Calculated properties

compound  symmetry  theory  result
SrNi$_2$Al$_9$  I4$_1$/amd  r²SCAN  product of resistivity and electron mean free path along the least favourable axis 27.2 ×10⁻¹⁶ Ω m²
Ca$_2$Au$_3$In$_6$  P-62m  r²SCAN  product of resistivity and electron mean free path along the least favourable axis 38.7 ×10⁻¹⁶ Ω m²
Sr$_3$LaIn$_2$  Pmc2$_1$  r²SCAN  product of resistivity and electron mean free path along the least favourable axis 48.9 ×10⁻¹⁶ Ω m²; degree of spin polarization of the current -7 %
Ta$_4$Mo$_2$Ga$_3$C$_3$  C2/c  r²SCAN  product of resistivity and electron mean free path along the least favourable axis 32.0 ×10⁻¹⁶ Ω m²
FeRuRh6  P4/mmm  r²SCAN  product of resistivity and electron mean free path along the least favourable axis 11.9 ×10⁻¹⁶ Ω m²
YScB$_4$  Immm  r²SCAN  product of resistivity and electron mean free path along the least favourable axis 14.2 ×10⁻¹⁶ Ω m²
ScRh$_2$Sb  I4/mmm  r²SCAN  product of resistivity and electron mean free path along the least favourable axis 44.9 ×10⁻¹⁶ Ω m²
Ba$_2$Ca$_4$Ni  I4/mmm  r²SCAN  product of resistivity and electron mean free path along the least favourable axis 72.1 ×10⁻¹⁶ Ω m²; degree of spin polarization of the current 26 %